| Compound | Space group | Theory | Result |
|---|---|---|---|
| Fe2O5Sr3 | Immm, no. 71 | hybrid DFT (HSE06) | volume of the unit cell (Z = 2) 290.0 Å³ |
| Co4GeSi | Pna21, no. 33 | DFT-PBEsol | volume of the unit cell 258.7 Å³; number of formula units Z 4 |
| Cu2MgS4Ti | I-4, no. 82 | MACE-MPA-0 (machine-learned potential) | volume of the unit cell (Z = 2) 322.4 Å³ |
| OTi5 | C2/c, no. 15 | DFT (r2SCAN) | volume of the unit cell (24 atoms) 356.9 Å³ |
| α-tungsten trioxide | P4/nmm, no. 129 | DFT-PBEsol | volume of the unit cell 111.5 Å³; number of formula units Z 2 |
| AlAsB2N2 | Fmm2, no. 42 | r2SCAN+rVV10 | volume of the unit cell 284.5 Å³; number of atoms in the cell 24; volume per atom 11.85 Å³ |
| AlGaIn2SeTe3 | Immm, no. 71 | DFT (r2SCAN) | volume of the unit cell 429.5 Å³; number of atoms in the cell 16 |
| dhcp La | P63/mmc | vdW-DF2 | volume of the unit cell 163.4 Å³; number of atoms in the cell 4; volume per atom 40.85 Å³ |
| CaO2Zn | Pna21, no. 33 | DFT (r2SCAN) | volume of the unit cell (16 atoms) 226.2 Å³; volume per atom 14.14 Å³ |
| AlCo2Fe2GaTi2 | P-4m2, no. 115 | DFT (r2SCAN) | volume of the unit cell 95.52 Å³; number of atoms in the cell 8; volume per atom 11.94 Å³ |
| Al2As2InSb | I-4m2, no. 119 | DFT (r2SCAN) | volume of the unit cell 321.4 Å³; number of atoms in the cell 12 |
| Au6MgSc | C2/m, no. 12 | DFT (r2SCAN) | volume of the unit cell 282.1 Å³; number of formula units Z 2 |
| ZrPt2S2Se4 | C2/m | r2SCAN+rVV10 | volume of the unit cell 396.7 Å³; number of formula units Z 2; volume per atom 22.04 Å³ |
| CrMnSb2 | P-3m1, no. 164 | DFT (r2SCAN) | volume of the unit cell 86.68 Å³; number of formula units Z 1 |
| rock-salt silver chloride | Fm-3m, no. 225 | DFT-PBEsol | volume of the unit cell 161.7 Å³; number of formula units Z 4 |
| AsCr2GeO8 | Imm2, no. 44 | DFT (r2SCAN) | volume of the unit cell (Z = 2) 226.3 Å³ |
| GaNi2Zn | P4/mmm, no. 123 | DFT-PBEsol | volume of the unit cell 46.68 Å³; number of atoms in the cell 4; volume per atom 11.67 Å³ |
| AsNY2 | R-3m, no. 166 | DFT (r2SCAN) | volume of the unit cell (hexagonal axes, Z = 3) 230.2 Å³ |
| Cu3Ni | Pm-3m, no. 221 | DFT-PBEsol | volume of the unit cell 43.99 Å³; number of formula units Z 1; volume per atom 11.00 Å³ |
| ordered Mg0.8Cd0.2Te | I-4, no. 82 | HSE06+D3 | volume of the unit cell (20 atoms) 645.4 Å³; volume per atom 32.27 Å³ |
| Cu2ScSi | Cmcm, no. 63 | DFT (r2SCAN) | volume of the unit cell (Z = 4) 231.8 Å³ |
| InGaAl4P2Sb4 | Cm | DFT (r2SCAN) | volume of the unit cell 647.1 Å³; number of atoms in the cell 24; volume per atom 26.96 Å³ |
| CuNb5 | Cmmm, no. 65 | optPBE-vdW | volume of the unit cell 207.5 Å³; number of formula units Z 2 |
| Nb3Te8V | P-6m2, no. 187 | r2SCAN+rVV10 | volume of the unit cell 323.6 Å³; number of formula units Z 1 |